Sr3Ga4O9 (No. 2) by DFT-r2SCAN -> rms displacement at 298 K (O, a) 0.110 Å, rms displacement at 298 K (O, b) 0.101 Å, rms displacement at 298 K (O, c) 0.102 Å
Sn3(PO4)2 (stannous orthophosphate) (No. 14) by DFT-r2SCAN -> highest polar longitudinal frequency 1154 cm-1
SmTe3 (Cmcm) by r2SCAN+rVV10 -> unscreened plasma energy of free electrons 5.87 eV, least unscreened plasma energy over polarisations 0.63 eV, lowest plasmon 16.41 eV, plasmonic quality −ε1/ε2 at 633 nm 0.94, sunlight absorbed by an opaque piece 43 %
IrPd7Pt4 (P-3m1) by DFT-r2SCAN -> site moments (Ir) -0.10 μB
Zr3TiO (No. 221) by HSEsol+SOC -> Poisson's ratio (Hill average) 0.249, longitudinal speed of sound in a polycrystal 6.474 km/s, transverse speed of sound in a polycrystal 3.742 km/s, elastic Debye temperature 477.3 K
Ti4ZnBi2 (No. 140) by DFT-PBEsol -> volume 19.1 Å³ per atom
K2PmBiSe4 (No. 10) by r2SCAN+rVV10 (remark: 4f levels left out) -> energy above hull 1 meV/atom, density 5.17 g/cm³, formation energy with spin-orbit coupling -1.450 eV/atom
Nb5Pd (No. 123) by AM05 -> volume 17.2 Å³ per atom
ScCoC (No. 131), FM ordering by r2SCAN-L (remark: doubtful: it includes the strain energy of another functional's geometry) -> formation energy -0.45 eV per atom
LiAgNpO5 (C2/c) by DFT-r2SCAN -> electron density of states mass 4.6 m_e, effective density of conduction states at 300 K 2.5e+20 per cm³, distance to the next conduction band of its spin 0.08 eV, hole mass 2.0 m_e, hole density of states mass 2.7 m_e, effective density of valence states at 300 K 1.1e+20 per cm³
LaNb2Ga4 (No. 139) by DFT-r2SCAN -> bulk modulus 116 GPa
Cu2MnSiSe4 (I-42m) by DFT-r2SCAN -> nearest neighbours (Si–Se) 2.30 Å, nearest neighbours (Cu–Se) 2.41 Å, nearest neighbours (Mn–Se) 2.55 Å
Sr2CoZnO2Se2 (No. 156), uniaxial strain ∥ [11-20]: -1.5% by LC-ωPBE (remark: not the ground state) -> largest spin moment on one atom 2.571 μB
tantalum diarsenide (20-1) contact on silica(001) [I-42d] by r2SCAN+rVV10 with HSE06 band edges (remark: this method failed a lab check: a barrier's change between two metals on one substrate) -> electron barrier 3.25 eV, hole barrier 4.57 eV
Y3Ni2RuAl3 (No. 189) by DFT-r2SCAN -> bulk modulus 101 GPa
Ca3Rh9Sn3Si2 (No. 189) by DFT-r2SCAN -> colour CIELAB (L*) 77, colour CIELAB (a*) 0.00, colour CIELAB (b*) 2, colour CIELAB (C*) 2
Sc3Al (No. 194) by DFT-r2SCAN -> bulk modulus 69 GPa
Sr(NO3)2 (strontium dinitrate) (No. 205), Y_Sr center, atomic chemical potentials pinned by the products of host decomposition by r2SCAN with HSE06 band edges -> formation energy with Fermi level in mid gap 2.64 eV
Sr2MgNiSn6 (P-3m1) by DFT-r2SCAN -> interband ε2 (3 eV) 13, interband ε2 (5 eV) 5.2
Mg3FeO4 (No. 69) by DFT-r2SCAN -> Neel temperature 152 K, mean field temperature 282 K, Curie Weiss temperature -270 K, magnon bandwidth 38 meV, fastest magnon speed 17 km/s, slowest magnon speed 2.3 km/s
ordered Sr0.2Ca0.8O (No. 12) by DFT-r2SCAN -> nearest neighbours (Ca–O) 2.35 Å, nearest neighbours (Sr–O) 2.50 Å
Al5P2As2Sb (R3m) by vdW-DF3-opt2 -> formation energy -0.46 eV per atom
Hg0.629Zn0.371Se (No. 216), disordered solid solution by r2SCAN+rVV10 -> mixing energy 11.3 meV/atom, interaction parameter 0.097 eV per shared site, density 7.24 g/cm³, volume above Vegard's law -0.5 %
LiMg2Ga2AlTe5 (No. 63) by r2SCAN+rVV10 -> calculated least direct gap 0.67 eV
hohmannite (Fe2O(SO4)2·8H2O) by r2SCAN+U+rVV10 shifted to the HSE06 gap -> refractive index at 589 nm (at 34° from b) 1.61, refractive index at 589 nm (at 23° from a) 1.67, refractive index at 589 nm (at 47° from c) 1.68
AlVSbO6 (No. 102) by r2SCAN+U -> bulk modulus 237 GPa
Hg3Te2I2 (C2/c) by r2SCAN+rVV10 -> formation energy -0.29 eV per atom
ordered Cd0.5Zn0.5Se (No. 160), Nd_Cd center by r2SCAN+rVV10 with HSE06 band edges (remark: 4f levels left out) -> transition level above valence band (+1/0) 1.71 eV, transition level below conduction band (+1/0) 0.02 eV
ordered Ba0.75Ca0.25Se (No. 123) by r2SCAN+rVV10 -> electron mass (in the ab plane) 0.33 m_e, electron mass (along c) 1.5 m_e
U2Ru3Si5 (No. 15) by DFT-r2SCAN -> density 9.30 g/cm³
La3Pd4Ge4 (Immm) by DFT-r2SCAN -> bulk modulus 101 GPa
Sc3PdCu2In3 (No. 189) by DFT-r2SCAN -> shear modulus 42.6 GPa, Young's modulus 111 GPa, Poisson ratio 0.31, density 6.98 g/cm³, hydrostatic bulk modulus 94.3 GPa, universal anisotropy index 2.5